- Pr(HCO2)3 [R3m]: DFT-r2SCAN (remark: signs depend on the cell's orientation) piezoelectric tensor component e15 -0.17 C/m², piezoelectric tensor component e22 0.20 C/m², piezoelectric tensor component e31 -0.09 C/m², piezoelectric tensor component e33 -0.36 C/m²